First-principles data

RaAg2SnTe4 (I222); r2SCAN+rVV10; conventional cell volume (16 atoms): 555.4 Å³; volume per atom: 34.71 Å³
VSn2PtS8 (P2); PBE+D3(BJ); conventional cell volume (12 atoms): 240.6 Å³; volume per atom: 20.05 Å³
RuTaO5 (P2/m); r2SCAN+rVV10; conventional cell volume (14 atoms): 184.1 Å³
SrAg8Ga4 (I4/mmm); r2SCAN meta-GGA; conventional cell volume: 474.2 Å³; number of atoms in the cell: 26; volume per atom: 18.24 Å³
ZnBe2Se3 (Imm2); HSE06 hybrid DFT; conventional cell volume (Z = 2): 226.7 Å³
GeSb2Se2Te2 (R3m); DFT-LDA; conventional cell volume (hexagonal axes, 21 atoms): 574.6 Å³; volume per atom: 27.36 Å³
La4TeSe3S2 (Pm); rVV10; conventional cell volume: 331.6 Å³; number of formula units Z: 1; volume per atom: 33.16 Å³
NaLiGeF6 (P312); r2SCANh; conventional cell volume (Z = 1): 105.7 Å³
Nb2CrMn (Fm-3m); SCAN; conventional cell volume: 229.2 Å³; number of atoms in the cell: 16; volume per atom: 14.32 Å³
La3AlTl3Sn2 (Cm); SevenNet-0 (machine-learned potential); conventional cell volume (Z = 2): 539.1 Å³
Mo2TaNbAs6 (Cm); r2SCAN meta-GGA; conventional cell volume: 369.4 Å³; number of atoms in the cell: 20
CsIn3Br8 (P-3m1); r2SCAN+rVV10; conventional cell volume: 564.0 Å³; number of formula units Z: 1